Simulation summary

When Ta3C2 (R-3c) is calculated with DFT (r2SCAN), the unit cell volume (hexagonal axes) is 383.7 Å³, the number of atoms in the cell is 30 and the volume per atom is 12.79 Å³.
We ran DFT (r2SCAN) on Li₃Bi₂ScS₆ (P3̄m1) and found that its cell volume V (12 atoms) is 243.2 Å³ and its volume per atom is 20.27 Å³.